Calculated properties

Within AM05, Cr3Si-type Nb3Rh is found to have a unit cell volume (Z = 2) of 134.2 Å³ and a volume per atom of 16.77 Å³.
Within PET-OMat-S (machine-learned potential), Fe3PtNi intermetallic (P4mm, No. 99) is found to have a unit cell volume (Z = 2) of 125.3 Å³.
Within r2SCAN+D4, HfNb9C2P7SBr (R3m, No. 160) is found to have a unit cell volume (hexagonal axes) of 993.5 Å³, a number of atoms in the cell of 63 and a volume per atom of 15.77 Å³.
TlCu2VS4 (Ama2) was studied in r2SCAN+rVV10, where its unit cell volume equals 681.0 Å³ and its number of atoms in the cell equals 32.
Within r2SCAN+U, SrMnGa2O6 (strontium manganese gallium oxide) (C2/c, No. 15) is found to have a unit cell volume of 1029 Å³ and a number of formula units Z of 8.
Within LDA, ordered SnS0.25Se0.75 (C2/m, No. 12) is found to have a unit cell volume (16 atoms) of 409.9 Å³.
Within PET-OMat-S (machine-learned potential), Sn5SeTe4 (C2/m, No. 12) is found to have a unit cell volume of 636.0 Å³ and a number of formula units Z of 2.
CaO2 (calcium oxide) (C2/c, No. 15) was studied in r2SCAN0, where its unit cell volume (Z = 16) equals 589.4 Å³.
EuNiSn3 intermetallic (I4mm, No. 107) was studied in PET-OMat-S (machine-learned potential), where its unit cell volume equals 244.6 Å³ and its number of atoms in the cell equals 10.
Within r2SCAN+D3(BJ), GeAlSbSe (P3m1, No. 156) is found to have a unit cell volume (4 atoms) of 110.0 Å³.
Within r²SCAN, LiSrMgSiN3 (C2/m, No. 12) is found to have a unit cell volume (28 atoms) of 345.7 Å³.
CdZnS2 (cadmium zinc sulfide) (P3m1, No. 156) was studied in PBEsol, where its unit cell volume equals 87.70 Å³, its number of formula units Z equals 1 and its volume per atom equals 21.93 Å³.
Within PET-OMat-S (machine-learned potential), 2H-AgAlO2 is found to have a unit cell volume of 90.87 Å³ and a number of formula units Z of 2.
Rb7V2F11 (rubidium vanadium fluoride) (I4/mmm, No. 139) was studied in r²SCAN, where its unit cell volume equals 756.8 Å³, its number of atoms in the cell equals 40 and its volume per atom equals 18.92 Å³.
NbVF6 (niobium vanadium fluoride) (P-1, No. 2) was studied in r2SCAN+U+rVV10, where its unit cell volume equals 107.4 Å³ and its number of atoms in the cell equals 8.
LaFe4B4 (lanthanum iron boride) (P42/n, No. 86) was studied in PBE, where its unit cell volume (18 atoms) equals 192.4 Å³ and its volume per atom equals 10.69 Å³.
Within r²SCAN, ordered GaAs0.2Sb0.8 (R3m, No. 160) is found to have a unit cell volume (hexagonal axes, 30 atoms) of 828.8 Å³.
LaY3Te4F4 (P2/m, No. 10) was studied in PET-MAD-S 1.6 (machine-learned potential), where its unit cell volume equals 303.3 Å³ and its number of formula units Z equals 1.
Within r²SCAN, LaB4C2 (I4/mmm, No. 139) is found to have a unit cell volume (14 atoms) of 124.2 Å³ and a volume per atom of 8.870 Å³.
Ti2In5 intermetallic (P4/mbm, No. 127) was studied in r²SCAN, where its unit cell volume (Z = 2) equals 302.0 Å³.
Within r²SCAN, HoCuAl (P-62m) is found to have a unit cell volume (Z = 3) of 167.8 Å³.
HfSnGe2O8 (Pmmm, No. 47) was studied in r2SCAN+rVV10, where its unit cell volume equals 128.9 Å³ and its number of atoms in the cell equals 12.
Within PBEsol, TaNb2AsP2 (Cm) is found to have a unit cell volume (Z = 4) of 385.0 Å³.
AuSn intermetallic (Fm-3m, No. 225) was studied in r²SCAN, where its unit cell volume (8 atoms) equals 184.5 Å³ and its volume per atom equals 23.06 Å³.
Within BEEF-vdW, Rh3IrAl4 (P4/mmm) is found to have a unit cell volume of 109.3 Å³ and a number of formula units Z of 1.
Ag3AsSe3 (R3c) was studied in r²SCAN, where its unit cell volume (hexagonal axes, Z = 6) equals 1004 Å³.
NbI5 (niobium iodide) (P-1, No. 2) was studied in r²SCAN, where its unit cell volume equals 501.1 Å³ and its number of atoms in the cell equals 12.
CaGa6 (P4/mmm) was studied in r²SCAN, where its unit cell volume equals 139.3 Å³, its number of atoms in the cell equals 7 and its volume per atom equals 19.90 Å³.
Within HSE06, UFeS3 (uranium iron sulfide) (Cmcm, No. 63) (remark: doubtful: it relaxed to a cell whose proportions differ from the given one's by over 8%) is found to have a unit cell volume (20 atoms) of 390.9 Å³ and a volume per atom of 19.54 Å³.
InCl2I (C2/m) was studied in HSE06+D3, where its unit cell volume (16 atoms) equals 621.2 Å³.
SrPdO3 (strontium palladium oxide) (P6322, No. 182) was studied in r2SCAN+D3(BJ), where its unit cell volume equals 150.3 Å³ and its number of formula units Z equals 2.
FeAgAl2 (P4/mmm) was studied in r²SCAN, where its unit cell volume (Z = 1) equals 55.96 Å³ and its volume per atom equals 13.99 Å³.